1. ordered Zr$_2$Ge$_{0.5}$Si$_{0.5}$ (P4/mcc): DFT-r2SCAN hull distance 1 meV per atom, cohesive energy per atom 6.03 eV per atom, density of states at the Fermi level 0.46 per eV per atom, bare Sommerfeld coefficient 3.21 mJ/(mol K²), crystal density 6.54 g/cm3
2. Co$_3$AgAl$_3$ (I4mm), at the lattice parameters of Co$_3$AgCu$_3$: PBEsol+DMFT linear specific heat coefficient γ 47.495 mJ/(mol K²)
3. ScGa$_2$MoO$_6$ (C2/c): r²SCAN+U phonon contribution to the entropy (T = 50 K) 8 J/(mol K), phonon contribution to the entropy (T = 100 K) 36 J/(mol K), phonon contribution to the entropy (T = 200 K) 109 J/(mol K), phonon contribution to the entropy (T = 298 K) 174 J/(mol K), phonon contribution to the entropy (T = 600 K) 322 J/(mol K), phonon contribution to the entropy (T = 1000 K) 443 J/(mol K)
4. VCoNi$_2$ (I$\bar{4}$m2): DFT-r2SCAN hull distance 38 meV per atom, cohesive energy per atom 4.81 eV per atom, density of states at the Fermi level 0.69 per eV per atom, bare Sommerfeld coefficient 6.48 mJ/(mol K²), crystal density 8.58 g/cm3
5. MoRu$_2$Si (P4/mmm): PBEsol+DMFT linear specific heat coefficient γ 6.008 mJ/(mol K²)
6. Zr5TiGa3 (P63/mcm): DFT-r2SCAN hull distance 47 meV per atom, cohesive energy per atom 5.11 eV per atom, density of states at the Fermi level 0.73 per eV per atom, bare Sommerfeld coefficient 15.48 mJ/(mol K²), crystal density 6.75 g/cm3
7. SrNi4Si6 (I-42m): DFT-r2SCAN hull distance 173 meV per atom, cohesive energy per atom 4.71 eV per atom, density of states at the Fermi level 0.34 per eV per atom, bare Sommerfeld coefficient 8.9 mJ/(mol K²), crystal density 5.11 g/cm3
8. ScIrPdZn (F$\bar{4}$3m): DFT-r2SCAN hull distance 94 meV per atom, cohesive energy per atom 4.95 eV per atom, density of states at the Fermi level 0.27 per eV per atom, bare Sommerfeld coefficient 2.56 mJ/(mol K²), crystal density 11.1 g/cm3, ΔE$_f$ with SOC -0.749 eV per atom
9. K$_2$BaTa$_2$O$_7$ (I4/mmm): DFT-r2SCAN heat capacity C$_v$ at 50 K 50 J/(mol K), heat capacity C$_v$ at 100 K 127 J/(mol K), heat capacity C$_v$ at 200 K 208 J/(mol K), heat capacity C$_v$ at 298 K 245 J/(mol K), heat capacity C$_v$ at 600 K 282 J/(mol K), heat capacity C$_v$ at 1000 K 293 J/(mol K)
10. Sc$_2$Co$_3$Zn (R$\bar{3}$m): DFT-r2SCAN hull distance 9 meV per atom, cohesive energy per atom 4.25 eV per atom, density of states at the Fermi level 0.61 per eV per atom, bare Sommerfeld coefficient 8.58 mJ/(mol K²), crystal density 6.34 g/cm3
11. Cu$_6$ZnSn (P$\bar{6}$m2): DFT-r2SCAN hull distance 36 meV per atom, cohesive energy per atom 3.51 eV per atom, density of states at the Fermi level 0.31 per eV per atom, bare Sommerfeld coefficient 5.76 mJ/(mol K²), crystal density 9.05 g/cm3, ΔE$_f$ with SOC -0.001 eV per atom
12. Ti3Ni20P6 (Fm-3m): r²SCAN, harmonic upper-to-lower edge frequency ratio of the lowest phonon band gap (r2SCAN, 1 if no gap) 1.31, zero-point energy (r2SCAN) 41.7 meV per atom, entropy of lattice vibrations at 298 K at the r2SCAN level 844 J/(mol K)
13. ZnNi3 (I4/mmm): PBEsol+DMFT linear specific heat coefficient γ 28.028 mJ/(mol K²)
14. ordered Mn$_2$Se$_{2.5}$S$_{0.5}$ (C2/m): DFT-r2SCAN hull distance 54 meV per atom, cohesive energy per atom 3.61 eV per atom, density of states at the Fermi level 0.28 per eV per atom, bare Sommerfeld coefficient 3.35 mJ/(mol K²), crystal density 5.13 g/cm3
15. Cu2InSeS2 (Cc): DFT-r2SCAN hull distance 5 meV per atom, cohesive energy per atom 3.61 eV per atom, density of states at the Fermi level 0.48 per eV per atom, bare Sommerfeld coefficient 6.84 mJ/(mol K²), crystal density 5.13 g/cm3
16. Ru$_9$Al (P$\bar{6}$m2): PBEsol+DMFT linear specific heat coefficient γ 20.93 mJ/(mol K²)
17. SrAu$_2$Ga$_2$ (P4/nmm): DFT-r2SCAN phonon contribution to the entropy (T = 50 K) 44.5 J/(mol K), phonon contribution to the entropy (T = 100 K) 103.0 J/(mol K), phonon contribution to the entropy (T = 200 K) 179.5 J/(mol K), phonon contribution to the entropy (T = 298 K) 227.5 J/(mol K), phonon contribution to the entropy (T = 600 K) 313.5 J/(mol K), phonon contribution to the entropy (T = 1000 K) 377.0 J/(mol K)
18. La$_4$PdPt$_2$ (C2/m): DFT-r2SCAN hull distance 59 meV per atom, cohesive energy per atom 5.40 eV per atom, density of states at the Fermi level 0.62 per eV per atom, bare Sommerfeld coefficient 10.29 mJ/(mol K²), crystal density 8.30 g/cm3, ΔE$_f$ with SOC -0.924 eV per atom
19. ZrAuIn (F$\bar{4}$3m): DFT-PBEsol lowest q = 0 optical phonon frequency ν$_{opt}$ (minus sign if imaginary) 155.6 cm-1, linear CTE α$_{avg}$ (300 K) 8.345 ppm/K, average Grüneisen parameter at 300 K 1.680, heat capacity at constant pressure (300 K) 72.78 J/(mol K), entropy at 298.15 K 112.29 J/(mol K)
20. Fe$_{0.62}$Mo$_{0.07}$Si$_{0.1}$B$_{0.21}$ glass: DFT-r2SCAN (remark: a learned potential made the glass) vibrational entropy at 300 K 2.92 k_B per atom, zero-point vibrational energy (ZPVE) 51.4 meV per atom
21. HoFe2Ge2 (I4/mmm): DFT-r2SCAN hull distance 0.0 meV per atom, density of states at the Fermi level 0.31 per eV per atom, bare Sommerfeld coefficient 3.70 mJ/(mol K²), crystal density 8.49 g/cm3, net non-4f magnetic moment 5.27 μB per formula unit
22. Nb4NiP (P4/mcc): DFT-r2SCAN hull distance 107 meV per atom, cohesive energy per atom 6.13 eV per atom, density of states at the Fermi level 0.72 per eV per atom, bare Sommerfeld coefficient 10.26 mJ/(mol K²), crystal density 8.18 g/cm3
23. FeCo$_3$B$_4$ (Pm): PBEsol+DMFT at 600 K with a fixed double counting magnetic-ion share of the DMFT DOS at the gap edge where that share is smaller (0 if gapless or if a wide band sets the gap) 0.00 %, electronic heat capacity coefficient by DMFT 30.32 mJ/(mol K²)
24. Hf$_2$C (R$\bar{3}$m): PET-OMAD-S (machine-learned potential) lowest q = 0 optical phonon frequency ν$_{opt}$ (minus sign if imaginary) 133.1 cm-1, linear CTE α$_{avg}$ (300 K) -0.249 ppm/K, average Grüneisen parameter at 300 K -0.045, heat capacity at constant pressure (300 K) 61.95 J/(mol K), entropy at 298.15 K 82.77 J/(mol K)